DFT results

MgTa2O6 (P42/mnm) was studied in HSEsol, where its cell volume V (18 atoms) equals 201.2 Å³.
Within vdW-DF2, hexagonal AuScSi (P6̄2m) is found to have a cell volume V (Z = 3) of 172.0 Å³.
rhombohedral Bi₂Cu₂BaO₈ (R3̄) was studied in PBE, where its cell volume V (hexagonal axes, Z = 3) equals 616.6 Å³.
monoclinic Ni₂Pt₃Co (C2/m) was studied in r²SCAN, where its cell volume V equals 158.8 Å³ and its number of formula units Z equals 2.
Within SevenNet-0 (machine-learned potential), orthorhombic Sn₃Fe₃Cr₂ (Pmmm) is found to have a cell volume V (8 atoms) of 123.0 Å³.
Within r²SCAN+rVV10, tetragonal RuMgGe (I4mm) is found to have a cell volume V (6 atoms) of 90.18 Å³.
Within MACE-MPA-0 (machine-learned potential), L10 TiGa (P4/mmm) is found to have a cell volume V of 31.42 Å³, a number of formula units Z of 1 and a volume per atom of 15.71 Å³.
Within PBEsol, Mg3TaS4 (Cmmm) is found to have a cell volume V (Z = 2) of 266.4 Å³.
HfNiBi (F-43m) was studied in SevenNet-0 (machine-learned potential), where its cell volume V equals 244.1 Å³ and its number of atoms in the cell equals 12.
orthorhombic Pd₆Ni₂Fe (Fmmm) was studied in r²SCAN, where its cell volume V equals 495.7 Å³ and its number of atoms in the cell equals 36.
monoclinic PdPtGeSi (P2₁/m) was studied in PET-OMat-S (machine-learned potential), where its cell volume V equals 128.2 Å³, its number of formula units Z equals 2 and its volume per atom equals 16.02 Å³.
Within MACE-MPA-0 (machine-learned potential), trigonal Al₃NiPtRh (P3m1) is found to have a cell volume V (Z = 1) of 81.05 Å³.
monoclinic Tl₂LaAcSe₃S (Pm) was studied in HSE06, where its cell volume V equals 263.6 Å³ and its number of atoms in the cell equals 8.
Al4AsP3 (Pmm2) was studied in r²SCAN, where its cell volume V (8 atoms) equals 168.9 Å³.
Within r²SCAN+U, monoclinic VZn₃O₅ (C2) is found to have a cell volume V of 1499 Å³ and a number of formula units Z of 16.
rhombohedral Bi₃In₃Se₇S (R3m) was studied in r²SCAN, where its cell volume V (hexagonal axes) equals 1265 Å³ and its number of atoms in the cell equals 42.